Crystal; Symmetry; System; Method; Remark; Result
CuAu-type InGaP2; -; holes; PBEsol on HSE06 bands + spin-orbit coupling; -; "μ_drift (∥ a, 300 K) 310 cm² V⁻¹ s⁻¹; drift mobility along the c axis at room temperature 260 cm² V⁻¹ s⁻¹"
3C-carborundum; F-43m, No. 216; electron transport; PBEsol on HSE06 bands; The power factor isn't converged with the carriers' mesh of wavevectors; "drift mobility at room temperature 2400 cm² V⁻¹ s⁻¹; weighted mobility (T = 300 K) 1300 cm² V⁻¹ s⁻¹; diffusivity at room temperature 62 cm²/s; τ_m(300 K) 400 fs; acoustic phonon contribution to resistivity (to the nearest 5%) 50; conductivity effective mass m*_c at room temperature 0.29 m0"